La1 Si1 Tc1 (P4/nmm) by DFT-r2SCAN => mean ε2 over 800–2500 nm (interband only, no Drude term) 35
Mn5 Mo1 Ta6 (Cmmm) by DFT-r2SCAN => mean ε2 over 800–2500 nm (interband only, no Drude term) 17
Ag2 Zn1 (C2/m) by DFT-r2SCAN => mean ε2 over 800–2500 nm (interband only, no Drude term) 30
Al1 Ca3 Ga1 (Cmcm) by DFT-r2SCAN => mean ε2 over 800–2500 nm (interband only, no Drude term) 24
C1 Ge3 Nd5 (P63/mcm) by DFT-r2SCAN => mean ε2 over 800–2500 nm (interband only, no Drude term) 22
Bi1 Pd15 Zn4 (P4/mmm) by DFT-r2SCAN => mean ε2 over 800–2500 nm (interband only, no Drude term) 51
B1 Si1 Ta4 (P4/mcc) by DFT-r2SCAN => mean ε2 over 800–2500 nm (interband only, no Drude term) 32
Ni5 Ta1 Zn2 (I4/mmm) by DFT-r2SCAN => mean ε2 over 800–2500 nm (interband only, no Drude term) 34
Ge2 Nb2 V1 (P4/mbm) by DFT-r2SCAN => mean ε2 over 800–2500 nm (interband only, no Drude term) 45
Sc2CuAl (P4/mmm) by DFT-r2SCAN => mean ε2 over 800–2500 nm (interband only, no Drude term) 22
Ag1 Ca1 Cu1 Ge2 (I-4m2) by DFT-r2SCAN => mean ε2 over 800–2500 nm (interband only, no Drude term) 17
Ga2 Mg1 Sr1 (Pnma) by DFT-r2SCAN => mean ε2 over 800–2500 nm (interband only, no Drude term) 28
Al5 Ir3 La2 (Ibam) by DFT-r2SCAN => mean ε2 over 800–2500 nm (interband only, no Drude term) 32
Zr2AlSn (P21/m) by DFT-r2SCAN => mean ε2 over 800–2500 nm (interband only, no Drude term) 23
TaPd2Au (Pmmm) by DFT-r2SCAN => mean ε2 over 800–2500 nm (interband only, no Drude term) 28
Ge4 Ni4 Sc1 Ti2 (Immm) by DFT-r2SCAN => mean ε2 over 800–2500 nm (interband only, no Drude term) 27